Calculated properties

Ba₄OBr₆ (space group P6₃mc) | r2SCAN+rVV10 | highest mode slope: 8.0 cm-1/GPa | highest mode Gruneisen parameter: 0.77 | least Gruneisen parameter of modes from 50 cm-1: 0.3 | bulk modulus: 31 GPa
BaGeSi₃O₉ (space group P6̄c2) | r²SCAN | highest mode slope: 7.3 cm-1/GPa | highest mode Gruneisen parameter: 0.86 | least Gruneisen parameter of modes from 50 cm-1: -2.5 | bulk modulus: 135 GPa
dimagnesium silicate (space group Fd3̄m) | r²SCAN | highest mode slope: 4.6 cm-1/GPa | highest mode Gruneisen parameter: 1.06 | least Gruneisen parameter of modes from 50 cm-1: 0.71 | bulk modulus: 192 GPa [expt.: bulk modulus 184 GPa (γ (γ-spinel), adiabatic)]
Mn2Mo3O8 (space group P63mc) | r2SCAN+U | highest mode slope: 3.2 cm-1/GPa | highest mode Gruneisen parameter: 0.66 | least Gruneisen parameter of modes from 50 cm-1: 0.2 | bulk modulus: 170 GPa
zinc monoxide (space group R3m) | r²SCAN | highest mode slope: 4.7 cm-1/GPa | highest mode Gruneisen parameter: 1.26 | least Gruneisen parameter of modes from 50 cm-1: -1.7 | bulk modulus: 150 GPa [expt.: ZnO (wurtzite, P63mc): bulk modulus 143 GPa]
ordered PtCd₀.₅Zn₀.₅ (space group P4/mmm) | r²SCAN | highest mode slope: 2.5 cm-1/GPa | highest mode Gruneisen parameter: 2.06 | least Gruneisen parameter of modes from 50 cm-1: 2.06 | bulk modulus: 175 GPa
YIrAl (space group Pnma) | r²SCAN | highest mode slope: 4.1 cm-1/GPa | highest mode Gruneisen parameter: 1.75 | least Gruneisen parameter of modes from 50 cm-1: 1.2 | bulk modulus: 129 GPa